Simulation summary

a HfS$_2$(0001)/Mg$_2$Ge(110) stack was studied in r2SCAN+rVV10, where its work of separation equals 0.46 J/m², its shortest distance across equals 2.61 Å and its interface dipole equals 1.11 eV.
Fm-3m Al(110) on P21/c Pd7Se2(001) was studied in r2SCAN+rVV10, where its work of separation equals 3.95 J/m², its shortest distance across equals 2.35 Å and its contact potential equals -0.775 eV.
a trigonal La$_2$O$_3$(0001)/GaAs(111)B stack was studied in r2SCAN+rVV10, where its work of separation equals 0.99 J/m², its shortest distance across equals 1.81 Å and its interface dipole equals -1.01 eV.
a PrN(100)/TiO$_2$(100) (P4$_2$/mnm) stack was studied in r2SCAN+rVV10, where its work of separation equals 0.810 J/m², its shortest distance across equals 2.57 Å and its interface dipole equals -2.25 eV.
Within r2SCAN+rVV10, a MgO(100)/AgGaTe$_2$(101) stack is found to have a work of separation of 0.29 J/m², a shortest distance across of 2.46 Å and an interface dipole of -0.48 eV.
a Pt$_3$Si(110)/ZnSiO$_3$(110) stack was studied in r2SCAN+rVV10 (remark: this method failed a lab check: work of separation), where its work of separation equals 1.41 J/m².
a Ca$_4$Sb$_2$O(001)/LiC(101) stack was studied in r2SCAN+rVV10, where its work of separation equals 0.436 J/m², its shortest distance across equals 2.72 Å and its interface dipole equals 0.632 eV.
Within r2SCAN+rVV10, an YMg(100)/BaTe$_3$(001) stack (remark: this method failed a lab check: work of separation) is found to have a work of separation of 2.77 J/m².
Within r2SCAN+rVV10, a ZrB$_{12}$(110)/CoSi$_2$(110) stack is found to have a work of separation of 3.81 J/m², a shortest distance across of 2.06 Å and a contact potential of 0.126 eV.
Within r2SCAN+rVV10, Pt(111) on HfO2(210) (polar orthorhombic hafnia structure) (remark: this method failed a lab check: a work of adhesion's change between two substrates) is found to have a work of separation of 1.57 J/m², a work of adhesion (at most twice the metal's surface energy) of 1.57 J/m² and a contact angle of 104 degrees.
a Ni$_3$P(100)/B$_4$C(010) stack was studied in r2SCAN+rVV10 (remark: this method failed a lab check: work of separation), where its work of separation equals 3.74 J/m².
a LiAlGe(110)/hexagonal BN(0001) stack was studied in r2SCAN+rVV10, where its work of separation equals 0.28 J/m², its shortest distance across equals 3.09 Å and its interface dipole equals 0.45 eV.
Within r2SCAN+rVV10, a SrCN$_2$(01-12)/AlAs(110) stack is found to have a work of separation of 1.15 J/m², a shortest distance across of 2.04 Å and an interface dipole of -3.16 eV.
Within r2SCAN+rVV10, an Ag$_2$O$_3$(010)/MgCl$_2$(0001) stack is found to have a work of separation of 0.296 J/m², a shortest distance across of 2.87 Å and an interface dipole of 0.546 eV.
P-3m1 CaMg2N2(0001) on P63/mmc BN(0001) was studied in r2SCAN+rVV10, where its work of separation equals 0.325 J/m², its shortest distance across equals 2.99 Å and its interface dipole equals 0.706 eV.
Within r2SCAN+rVV10, a V$_3$B$_2$(100)/BaSe(100) stack (remark: this method failed a lab check: work of separation) is found to have a work of separation of 1.45 J/m².
Within r2SCAN+rVV10, a RbF(100)/InN(10-10) stack is found to have a work of separation of 0.60 J/m², a shortest distance across of 2.24 Å and an interface dipole of -2.49 eV.
Within r2SCAN+rVV10, a Pt(111)/Ir(111) stack is found to have a work of separation of 4.73 J/m², a shortest distance across of 2.74 Å and a contact potential of 0.135 eV.
a MoSe$_2$(0001)/NaInSe$_2$(11-20) stack was studied in r2SCAN+rVV10, where its work of separation equals 0.291 J/m², its shortest distance across equals 3.40 Å and its interface dipole equals 0.0816 eV.
the Ta-terminated Ta$_2$N(0001)/NiAl(110) interface was studied in r2SCAN+rVV10, where its work of separation equals 4.56 J/m², its work of adhesion (at most twice the metal's surface energy) equals 4.00 J/m², its contact angle equals 0 degrees and its spacing equals 2.10 Å.
a Cu$_3$VSe$_4$(110)/CuInSe$_2$(110) stack was studied in r2SCAN+rVV10, where its work of separation equals 0.635 J/m² and its shortest distance across equals 2.29 Å.
a cubic LaAlO$_3$(110)/MgF$_2$(110) stack was studied in r2SCAN+rVV10, where its work of separation equals 1.26 J/m², its shortest distance across equals 1.83 Å and its interface dipole equals -0.84 eV.
Within r2SCAN+rVV10, P42/mnm RuO2(110) on Fm-3m TiN(100), fit 2 is found to have a work of separation of 2.23 J/m², a shortest distance across of 1.83 Å and a contact potential of 2.69 eV.
Within r2SCAN+rVV10, a Ge(111)/Bi$_2$Te$_3$(0001) stack is found to have a work of separation of 0.561 J/m², a shortest distance across of 2.75 Å and an interface dipole of 0.211 eV.
a Sn(110)/LaMg$_2$(111) stack, lattice match 2 was studied in r2SCAN+rVV10, where its work of separation equals 2.28 J/m², its shortest distance across equals 2.90 Å and its contact potential equals 1.38 eV.
a Tm(10-11)/CaF$_2$(111) stack was studied in r2SCAN+rVV10 (remark: this method failed a lab check: work of separation), where its work of separation equals 0.89 J/m².
Within r2SCAN+rVV10, a Ge$_4$As$_2$Te$_7$(0001)/LaOF(101) stack is found to have a work of separation of 0.38 J/m², a shortest distance across of 3.30 Å and an interface dipole of 0.10 eV.
Within r2SCAN+rVV10, a ZrH$_2$(101)/TiN(100) stack is found to have a work of separation of 2.05 J/m², a shortest distance across of 1.98 Å and a contact potential of 0.922 eV.
Within r2SCAN+rVV10, a Ti$_2$AlC(0001)/AlGa$_3$N$_4$(010) [wurtzite (11-20)] stack (remark: this method failed a lab check: work of separation) is found to have a work of separation of 3.72 J/m².
Within r2SCAN+rVV10, the Ti-terminated Ti$_2$AlC(0001)/K(110) interface is found to have a work of separation of 1.06 J/m², a work of adhesion (at most twice the metal's surface energy) of 0.26 J/m², a contact angle of 0 degrees and a spacing of 3.35 Å.
a Mg(0001)/WSi$_2$(001) stack was studied in r2SCAN+rVV10, where its work of separation equals 2.21 J/m², its shortest distance across equals 2.59 Å and its contact potential equals -0.780 eV.
Within r2SCAN+rVV10, a RuO$_2$(101)/ZrB$_{12}$(111) stack is found to have a work of separation of 3.95 J/m² and a shortest distance across of 1.45 Å.